DFT results

| compound | space group | method | formation energy [eV per atom] |
|---|---|---|---|
| FePd5 | P-62m | r2SCAN | -0.11 |
| VAl14 | P42/mnm | r2SCAN | 0.00 |
| Zr36CoAl17C18 | Amm2 | r2SCAN | -0.72 |
| LiZn2GeO3N | Pmn21 | HSE06 | -1.36 |